Calculated properties

compound	space group	theory	remark	result
hexagonal BRh	-	HSE06+SOC	-	intrinsic a-axis conductivity normalised by the relaxation time τ at 300 K 440 ×10¹⁸ per Ω m s; intrinsic a-axis conductivity normalised by the relaxation time τ at 600 K 440 ×10¹⁸ per Ω m s; intrinsic a-axis conductivity normalised by the relaxation time τ at 900 K 440 ×10¹⁸ per Ω m s; undoped conductivity σ along lattice vector c divided by scattering time τ at 300 K 640 ×10¹⁸ per Ω m s; undoped conductivity σ along lattice vector c divided by scattering time τ at 600 K 640 ×10¹⁸ per Ω m s; undoped conductivity σ along lattice vector c divided by scattering time τ at 900 K 630 ×10¹⁸ per Ω m s
Cu3NbSe2S2	Cmm2	r2SCAN+SOC	-	intrinsic a-axis conductivity normalised by the relaxation time τ at 900 K 0.00055 ×10¹⁸ per Ω m s; undoped electrical conductivity over relaxation time along the b axis at 900 K 0.00051 ×10¹⁸ per Ω m s; undoped conductivity σ along lattice vector c divided by scattering time τ at 900 K 0.00050 ×10¹⁸ per Ω m s
NiP4Si3	I-42m	HSE06+SOC	-	ratio of electrical conductivity to relaxation time at 600 K without doping 0.0025 ×10¹⁸ per Ω m s; ratio of electrical conductivity to relaxation time at 900 K without doping 0.087 ×10¹⁸ per Ω m s
ordered Mg0.5Zn0.5Te	P3m1	r2SCAN+SOC	-	ratio of electrical conductivity to relaxation time at 900 K without doping 0.00019 ×10¹⁸ per Ω m s
Ir2Sb2ScTa	Pmn21	HSE06+SOC	-	ratio of electrical conductivity to relaxation time at 600 K without doping 8.1e-05 ×10¹⁸ per Ω m s; ratio of electrical conductivity to relaxation time at 900 K without doping 0.0054 ×10¹⁸ per Ω m s
Ag2S2SnTe2Zn	Fmm2	r2SCAN+SOC	The undoped crystal's own electrons and holes change the coefficient by 10 μV/K or more up to 10²⁰ per cm³ at 300 K, up to 10²⁰ at 600 K and up to 10²⁰ at 900 K, and the second set's often at heavier doping and lower temperature too. Those values hang on the overlap, and on giving electrons and holes the same relaxation time. r2SCAN can close a real gap. HSE06 gives these bands a gap of 0.24 eV	undoped conductivity σ along lattice vector c divided by scattering time τ at 300 K 1.3 ×10¹⁸ per Ω m s; undoped conductivity σ along lattice vector c divided by scattering time τ at 600 K 2.9 ×10¹⁸ per Ω m s; undoped conductivity σ along lattice vector c divided by scattering time τ at 900 K 4.7 ×10¹⁸ per Ω m s
BiO4Zr	P-1	r2SCAN+SOC	The undoped crystal's own electrons and holes change the coefficient by 10 μV/K or more up to 10¹⁸ per cm³ at 900 K, and the second set's often at heavier doping and lower temperature too. Those values hang on the gap, and on giving electrons and holes the same relaxation time. r2SCAN usually makes a gap too narrow. HSE06 gives these bands a gap of 2.26 eV	ratio of electrical conductivity to relaxation time at 900 K without doping 0.0010 ×10¹⁸ per Ω m s
RhSi	P21/c	r2SCAN+SOC	The undoped crystal's own electrons and holes change the coefficient by 10 μV/K or more up to 10²⁰ per cm³ at 300 K, up to 10²¹ at 600 K and up to 10²¹ at 900 K, and the second set's often at heavier doping and lower temperature too. Those values, of which some even have their sign reversed, hang on the overlap, and on giving electrons and holes the same relaxation time. HSE06 gives these bands no gap	ratio of electrical conductivity to relaxation time at 300 K without doping 39 ×10¹⁸ per Ω m s; ratio of electrical conductivity to relaxation time at 600 K without doping 42 ×10¹⁸ per Ω m s; ratio of electrical conductivity to relaxation time at 900 K without doping 47 ×10¹⁸ per Ω m s